First-principles data

According to r2SCAN, Sc2Mn4Si3C3 (C2/c, #15) has an energy above hull of 83 meV/atom, a cohesive energy of 5.20 eV/atom, a states at Fermi level of 0.32 per eV per atom, an unenhanced Sommerfeld coefficient of 9.0 mJ/(mol K²) and a density of 5.07 g/cm³.
At the r2SCAN level, Ta2Nb4W (P-1, #2) shows an energy above hull of 23 meV/atom, a cohesive energy of 7.10 eV/atom, a states at Fermi level of 1.14 per eV per atom, an unenhanced Sommerfeld coefficient of 18.76 mJ/(mol K²), a density of 12.33 g/cm³ and a formation energy with spin-orbit coupling of -0.009 eV/atom.
At the r2SCAN+rVV10 level, FrZnAmSe3 (Cmcm, #63) shows an energy above hull of 0.0 meV/atom, a states at Fermi level of 0.38 per eV per atom, an unenhanced Sommerfeld coefficient of 5.46 mJ/(mol K²), a density of 6.77 g/cm³ and a formation energy with spin-orbit coupling of -1.470 eV/atom.
At the r2SCAN level, SrMgPdGe2 (I-4m2, #119) shows an energy above hull of 14 meV/atom, a cohesive energy of 3.71 eV/atom, a states at Fermi level of 0.30 per eV per atom, an unenhanced Sommerfeld coefficient of 3.55 mJ/(mol K²) and a density of 5.81 g/cm³.